DFT results

r²SCAN run on Pb₃O₃H₂I₂ [C2/m, No. 12] finished: magnetic moment = 0.00 μB per formula unit
r²SCAN run on Re₃Cu₂O₉ [P6/mmm, No. 191] finished: magnetic moment = 0.00 μB per formula unit
r²SCAN+U run on Lu3CrO6 [Ia-3] (remark: the magnetic order is undecided) finished: magnetic moment = 3.0 μB per formula unit
r²SCAN+rVV10 run on K₅O₂Br₃ [C2/m, No. 12] finished: magnetic moment = 0.00 μB per formula unit
HSE run on Ga₂BaSe₄ [Cccm, No. 66] finished: magnetic moment = 0.00 μB per formula unit
r²SCAN run on ZnLaGe [P6₃/mmc, No. 194] finished: magnetic moment = 0.00 μB per formula unit
r²SCAN run on SnHf₃N₂ [P-6m2, No. 187] finished: magnetic moment = 0.00 μB per formula unit
GGA-PBEsol run on BeCo₂Ti [Fm-3m, No. 225] finished: magnetic moment = 0.00 μB per formula unit
r²SCAN run on NbNa₄O₄ [P2/c, No. 13] finished: magnetic moment = 0.00 μB per formula unit
r²SCAN+rVV10 run on Sc₆GeTe₅ [C2/m, No. 12] finished: magnetic moment = 0.00 μB per formula unit
r²SCAN+rVV10 run on Ni₂CoW [Pmmm, No. 47] (remark: not the ground state) finished: magnetic moment = 0.00 μB per formula unit
r²SCAN run on PaCu₃S₄ [P-43m, No. 215] finished: magnetic moment = 0.00 μB per formula unit
r²SCAN+U run on FeRaO₃ [R-3m, No. 166] (remark: the magnetic order is undecided) finished: magnetic moment = 2.0 μB per formula unit
PBE+U run on VCdKF₇ [Cmcm, No. 63] (remark: another spin order may be lower) finished: magnetic moment = 1.0 μB per formula unit
r²SCAN run on Y5Sb3O14 [Pm] finished: magnetic moment = 0.00 μB per formula unit
HSE12s run on Fe3InSn2 [P6/mmm] (remark: not the ground state) finished: magnetic moment = 8.62 μB per formula unit